Calculated properties

AlNbCN (P3m1) / AM05 / energy of formation -0.40 eV per atom